First-principles data

Within r2SCAN, Er3Si3O10F (space group P2_1/c, No. 14) is found to have a F-site Vzz of -2.80 ×10²¹ V/m² and a η of the EFG at F of 0.11.